First-principles data

weberite Pb2Sb2O7 (space group Ima2) / r²SCAN / Fröhlich α (electrons) 2.47 / electron polaron binding energy Ep 126 meV / polaron-renormalized electron effective mass 1.3 m0 / average ħω_LO 49 meV
α-Y2Si2O7 (space group P-1) / r²SCAN / Fröhlich α (electrons) 2.95 / electron polaron binding energy Ep 184 meV / polaron-renormalized electron effective mass 1.2 m0 / Frohlich coupling strength for holes 14.2 / average ħω_LO 60 meV
Hf3O3N2 (space group Cm) / r²SCAN / Fröhlich α (electrons) 2.28 / electron polaron binding energy Ep 190 meV / Frohlich coupling strength for holes 2.47 / E_bind of the hole polaron 207 meV / average ħω_LO 82 meV
AlCa3As3 (space group Pnma) / r²SCAN / Fröhlich α (electrons) 0.871 / electron polaron binding energy Ep 25 meV / polaron-renormalized electron effective mass 0.44 m0 / Frohlich coupling strength for holes 0.939 / E_bind of the hole polaron 27 meV
CdMgSe2 (space group P3m1) / r2SCAN+rVV10 and r2SCAN / Fröhlich α (electrons) 0.572 / electron polaron binding energy Ep 18 meV / polaron-renormalized electron effective mass 0.17 m0 / Frohlich coupling strength for holes 1.37 / E_bind of the hole polaron 44 meV / polaron-renormalized hole effective mass 1.4 m0
BaPTe3 (space group P21/c) / r2SCAN+rVV10 and r2SCAN / Fröhlich α (electrons) 0.876 / electron polaron binding energy Ep 11 meV / polaron-renormalized electron effective mass 0.67 m0 / average ħω_LO 12 meV
Ge4Te3Se (space group R3m) / r2SCAN+rVV10 and r2SCAN / Fröhlich α (electrons) 0.268 / electron polaron binding energy Ep 4.9 meV / polaron-renormalized electron effective mass 0.31 m0 / average ħω_LO 18 meV
YP3O9 (space group P21/m) / r²SCAN / Fröhlich α (electrons) 2.53 / electron polaron binding energy Ep 184 meV / polaron-renormalized electron effective mass 0.92 m0 / average ħω_LO 70 meV
TmP5 (space group P21/m) / r²SCAN / Fröhlich α (electrons) 0.202 / electron polaron binding energy Ep 4.9 meV / polaron-renormalized electron effective mass 0.49 m0 / Frohlich coupling strength for holes 0.230 / E_bind of the hole polaron 5.5 meV / polaron-renormalized hole effective mass 0.67 m0
V4Bi6SrO20 (space group P-1) / r²SCAN / Fröhlich α (electrons) 5.22 / electron polaron binding energy Ep 255 meV / Frohlich coupling strength for holes 6.46 / average ħω_LO 45 meV
SnV2O7 (space group Pa-3) / r²SCAN / Fröhlich α (electrons) 3.73 / electron polaron binding energy Ep 258 meV / Frohlich coupling strength for holes 5.39 / E_bind of the hole polaron 383 meV / average ħω_LO 65 meV
Sr3SF3 (space group R-3) / r²SCAN / Fröhlich α (electrons) 3.16 / electron polaron binding energy Ep 125 meV / polaron-renormalized electron effective mass 2.9 m0 / Frohlich coupling strength for holes 6.79 / average ħω_LO 38 meV
Sn2TeS6 (space group P-31m) / r2SCAN+rVV10 and r2SCAN / Fröhlich α (electrons) 1.21 / electron polaron binding energy Ep 39 meV / polaron-renormalized electron effective mass 0.71 m0 / Frohlich coupling strength for holes 1.96 / E_bind of the hole polaron 65 meV / polaron-renormalized hole effective mass 2.2 m0
BeZnSe2 (space group P-4m2) / r²SCAN / Fröhlich α (electrons) 0.463 / electron polaron binding energy Ep 20 meV / polaron-renormalized electron effective mass 0.25 m0 / Frohlich coupling strength for holes 0.694 / E_bind of the hole polaron 30 meV / polaron-renormalized hole effective mass 0.60 m0
BiSeBr (space group Pnma) / r2SCAN+rVV10 and r2SCAN / Fröhlich α (electrons) 1.58 / electron polaron binding energy Ep 25 meV / polaron-renormalized electron effective mass 0.45 m0 / Frohlich coupling strength for holes 2.35 / E_bind of the hole polaron 38 meV / polaron-renormalized hole effective mass 1.2 m0
SrCaMgSbAs (space group Cmc21) / r2SCAN+rVV10 and r2SCAN / Fröhlich α (electrons) 0.885 / electron polaron binding energy Ep 21 meV / polaron-renormalized electron effective mass 0.40 m0 / Frohlich coupling strength for holes 0.881 / E_bind of the hole polaron 21 meV / polaron-renormalized hole effective mass 0.42 m0